Simulation summary

## InTeF (P21/m)
r²SCAN+rVV10 results
intralayer electron effective mass: 0.36 m_e
me* (DOS): 0.65 m_e
Nc at 300 K: 1.3e+19 cm^-3
energy distance from the lowest conduction band to the next: 0.82 eV
hole effective mass mp*: 0.38 m_e
in-plane hole effective mass: 0.28 m_e

## CdIn2I2Cl2 (C2/m, monoclinic)
r²SCAN+rVV10 results
intralayer electron effective mass: 0.71 m_e
me* (DOS): 1.7 m_e
Nc at 300 K: 5.7e+19 cm^-3
energy distance from the lowest conduction band to the next: 0.77 eV
hole effective mass mp*: 1.4 m_e
in-plane hole effective mass: 2.2 m_e

## PmPaSe4 (C2/m, monoclinic)
r²SCAN+rVV10 results
intralayer electron effective mass: 3.3 m_e
me* (DOS): 9.1 m_e
Nc at 300 K: 6.9e+20 cm^-3
energy distance from the lowest conduction band to the next: 0.01 eV
hole effective mass mp*: 0.61 m_e
in-plane hole effective mass: 0.53 m_e

## Ca2(CN2)I2 (C2/m)
r²SCAN+rVV10 results
intralayer electron effective mass: 0.88 m_e
me* (DOS): 1.8 m_e
Nc at 300 K: 6e+19 cm^-3
energy distance from the lowest conduction band to the next: 0.10 eV
hole effective mass mp*: 0.95 m_e
in-plane hole effective mass: 0.67 m_e